* SrSeF (Immm): r2SCAN energy above hull 111 meV/atom, cohesive energy 4.53 eV/atom, states at Fermi level 0.07 per eV per atom, unenhanced Sommerfeld coefficient 0.51 mJ/(mol K²), density 4.64 g/cm³
* TmCuSn (P63/mmc): r2SCAN (remark: 4f levels left out) energy above hull 87 meV/atom, states at Fermi level 0.29 per eV per atom, unenhanced Sommerfeld coefficient 2.04 mJ/(mol K²), density 9.31 g/cm³, formation energy with spin-orbit coupling -0.590 eV/atom
* Mg<sub>7</sub>TiH<sub>16</sub> (Fm-3m): r2SCAN energy above hull 82 meV/atom, cohesive energy 2.47 eV/atom, states at Fermi level 0.03 per eV per atom, unenhanced Sommerfeld coefficient 1.9 mJ/(mol K²), density 1.90 g/cm³
* Ni6PdAl (P4/mmm): r2SCAN energy above hull 96 meV/atom, cohesive energy 4.62 eV/atom, states at Fermi level 0.94 per eV per atom, unenhanced Sommerfeld coefficient 17.60 mJ/(mol K²), density 8.87 g/cm³
* ThPaPu<sub>2</sub>As<sub>4</sub> (P2/m): r2SCAN+rVV10 energy above hull 10 meV/atom, cohesive energy 5.53 eV/atom, states at Fermi level 1.01 per eV per atom, unenhanced Sommerfeld coefficient 19.04 mJ/(mol K²), density 10.21 g/cm³, formation energy with spin-orbit coupling -1.432 eV/atom
* Ni<sub>5</sub>Zn<sub>2</sub>GaB<sub>2</sub> (P4/mbm): r2SCAN energy above hull 50 meV/atom, cohesive energy 4.41 eV/atom, states at Fermi level 0.40 per eV per atom, unenhanced Sommerfeld coefficient 9.4 mJ/(mol K²), density 8.21 g/cm³
* La<sub>2</sub>Co<sub>4</sub>InGe<sub>3</sub> (P-4m2): r2SCAN energy above hull 137 meV/atom, cohesive energy 4.45 eV/atom, states at Fermi level 0.55 per eV per atom, unenhanced Sommerfeld coefficient 12.9 mJ/(mol K²), density 7.64 g/cm³
* BaCu<sub>9</sub>Si<sub>4</sub> (I4/mcm): r2SCAN energy above hull 0.0 meV/atom, cohesive energy 4.20 eV/atom, states at Fermi level 0.16 per eV per atom, unenhanced Sommerfeld coefficient 5.3 mJ/(mol K²), density 7.05 g/cm³
* ScPtAl<sub>5</sub> (P4/mmm): r2SCAN energy above hull 37 meV/atom, cohesive energy 4.63 eV/atom, states at Fermi level 0.29 per eV per atom, unenhanced Sommerfeld coefficient 4.83 mJ/(mol K²), density 5.18 g/cm³, formation energy with spin-orbit coupling -0.671 eV/atom
* ordered Hf<sub>0.5</sub>Ti<sub>1.5</sub>Fe (P4/mmm): r2SCAN energy above hull 67 meV/atom, cohesive energy 5.05 eV/atom, states at Fermi level 0.89 per eV per atom, unenhanced Sommerfeld coefficient 6.27 mJ/(mol K²), density 7.80 g/cm³, formation energy with spin-orbit coupling -0.092 eV/atom
* ordered CaMg<sub>0.5</sub>Zn<sub>1.5</sub> (P6<sub>3</sub>/mmc): r2SCAN energy above hull 44 meV/atom, cohesive energy 1.94 eV/atom, states at Fermi level 0.52 per eV per atom, unenhanced Sommerfeld coefficient 3.69 mJ/(mol K²), density 3.86 g/cm³
* LaMoMnSi<sub>2</sub> (I-4m2): r2SCAN energy above hull 65 meV/atom, cohesive energy 4.95 eV/atom, states at Fermi level 0.53 per eV per atom, unenhanced Sommerfeld coefficient 6.20 mJ/(mol K²), density 6.15 g/cm³
* TiCu<sub>2</sub> (I4/mmm): r2SCAN energy above hull 11 meV/atom, cohesive energy 4.28 eV/atom, states at Fermi level 0.30 per eV per atom, unenhanced Sommerfeld coefficient 2.16 mJ/(mol K²), density 7.34 g/cm³
* Rh<sub>7</sub>Sn (Fm-3m): r2SCAN energy above hull 8 meV/atom, cohesive energy 5.30 eV/atom, states at Fermi level 0.91 per eV per atom, unenhanced Sommerfeld coefficient 17.12 mJ/(mol K²), density 12.11 g/cm³, formation energy with spin-orbit coupling -0.135 eV/atom
* SrPdZn11 (C2/m): r2SCAN energy above hull 68 meV/atom, cohesive energy 1.92 eV/atom, states at Fermi level 0.36 per eV per atom, unenhanced Sommerfeld coefficient 11.2 mJ/(mol K²), density 7.30 g/cm³
* Eu2MoO4(AsO4) (I-4): r2SCAN energy above hull 0.0 meV/atom, cohesive energy 5.56 eV/atom, states at Fermi level 0.89 per eV per atom, unenhanced Sommerfeld coefficient 25.1 mJ/(mol K²), density 6.35 g/cm³
* Ca<sub>2</sub>Pt<sub>7</sub>AlAs<sub>3</sub> (I-4m2): r2SCAN energy above hull 24 meV/atom, cohesive energy 5.17 eV/atom, states at Fermi level 0.31 per eV per atom, unenhanced Sommerfeld coefficient 9.6 mJ/(mol K²), density 12.1 g/cm³, formation energy with spin-orbit coupling -0.824 eV/atom
* Sc<sub>2</sub>AuSe (R-3m): r2SCAN energy above hull 82 meV/atom, cohesive energy 4.77 eV/atom, states at Fermi level 0.48 per eV per atom, unenhanced Sommerfeld coefficient 4.48 mJ/(mol K²), density 7.22 g/cm³, formation energy with spin-orbit coupling -1.289 eV/atom
* Rb<sub>2</sub>YbP<sub>2</sub>O<sub>7</sub> (C2/c): r2SCAN energy above hull 32 meV/atom, cohesive energy 5.20 eV/atom, states at Fermi level 0.13 per eV per atom, unenhanced Sommerfeld coefficient 3.7 mJ/(mol K²), density 4.66 g/cm³, formation energy with spin-orbit coupling -2.677 eV/atom
* Y<sub>4</sub>Rh<sub>4</sub>Ga (C2/m): r2SCAN energy above hull 31 meV/atom, cohesive energy 5.44 eV/atom, states at Fermi level 0.52 per eV per atom, unenhanced Sommerfeld coefficient 11.16 mJ/(mol K²), density 7.48 g/cm³
* Ca<sub>2</sub>Pt<sub>3</sub>AgGe<sub>4</sub> (P-4m2): r2SCAN energy above hull 39 meV/atom, cohesive energy 4.66 eV/atom, states at Fermi level 0.39 per eV per atom, unenhanced Sommerfeld coefficient 9.1 mJ/(mol K²), density 9.22 g/cm³, formation energy with spin-orbit coupling -0.689 eV/atom
* La<sub>4</sub>MgGa<sub>2</sub> (R-3m): r2SCAN energy above hull 63 meV/atom, cohesive energy 3.70 eV/atom, states at Fermi level 0.94 per eV per atom, unenhanced Sommerfeld coefficient 15.47 mJ/(mol K²), density 5.71 g/cm³
* Y<sub>2</sub>Ru (P-62m): r2SCAN energy above hull 61 meV/atom, cohesive energy 5.11 eV/atom, states at Fermi level 0.25 per eV per atom, unenhanced Sommerfeld coefficient 1.80 mJ/(mol K²), density 6.47 g/cm³
* EuPt<sub>2</sub>H<sub>6</sub> (P4/mmm): r2SCAN energy above hull 61 meV/atom, cohesive energy 3.44 eV/atom, states at Fermi level 0.27 per eV per atom, unenhanced Sommerfeld coefficient 5.76 mJ/(mol K²), density 9.57 g/cm³, formation energy with spin-orbit coupling -0.368 eV/atom